Computed values

| Crystal | Symmetry | Theory | Magnetic moment per formula unit [μB] |
|---|---|---|---|
| tetragonal BaCd2P2 | No. 139 | r²SCAN+rVV10 | 0.00 |
| hexagonal TiPtAs | No. 189 | r²SCAN+rVV10 | 0.00 |
| trigonal CsRbNpBr6 | No. 163 | r²SCAN+U | 3.00 |
| full-Heusler Ni2TiIn | - | HSEsol | 0.00 |